Calculated properties

[HSE06+BSE] CSe2 (Pa-3), at 1.5 GPa: Eb (lowest direct exciton) = 1.169 eV, energy of the lowest optically active exciton = 2.056 eV